DFT results

r²SCAN predicts that PtSiSb (Pbca) has a high-frequency dielectric constant of 26.2, an ε_0 − ε_∞ of 7.35, an index of refraction (n) of 5.11, a double refraction of 0.439, a reflectance R (hν < E_g) of 0.453 and a high-frequency polarizability α_∞ of 12.5 Å³ per formula unit.
r2SCAN and r2SCAN+rVV10 gives cubic BaGe2S5 (Fd-3m) (remark: has imaginary modes) a high-frequency dielectric constant of 4.73, an index of refraction (n) of 2.18, a double refraction of 0.000, a reflectance R (hν < E_g) of 0.137, a high-frequency polarizability α_∞ of 27.6 Å³ per formula unit and a maximum polar LO phonon wavenumber of 451 1/cm.
r2SCAN and HSE06 gives chalcopyrite-type silver iron sulfide a high-frequency dielectric constant of 8.09, an ε_0 − ε_∞ of 3.21, an index of refraction (n) of 2.84, a double refraction of 0.026, a reflectance R (hν < E_g) of 0.230 and a high-frequency polarizability α_∞ of 13.9 Å³ per formula unit.
HSE06 predicts that InTaO4 (Cmmm) has a high-frequency dielectric constant of 4.30, an index of refraction (n) of 2.07, a double refraction of 0.272, a reflectance R (hν < E_g) of 0.122 and a high-frequency polarizability α_∞ of 9.27 Å³ per formula unit.
r²SCAN predicts that hexagonal Sn6SiO8 (P63mc) (remark: has imaginary modes) has a high-frequency dielectric constant of 5.13, an index of refraction (n) of 2.27, a double refraction of 0.034, a reflectance R (hν < E_g) of 0.150, a high-frequency polarizability α_∞ of 38.0 Å³ per formula unit and a maximum polar LO phonon wavenumber of 873 1/cm.
r²SCAN predicts that tetragonal Sr4CaO5 (I4/m) has a high-frequency dielectric constant of 3.52, an ε_0 − ε_∞ of 15.8, an index of refraction (n) of 1.88, a double refraction of 0.001, a reflectance R (hν < E_g) of 0.093 and a high-frequency polarizability α_∞ of 18.0 Å³ per formula unit.
HSE06 gives BaLa2O4 (Cmcm) a high-frequency dielectric constant of 3.87, an index of refraction (n) of 1.97, a double refraction of 0.075, a reflectance R (hν < E_g) of 0.106 and a high-frequency polarizability α_∞ of 15.0 Å³ per formula unit.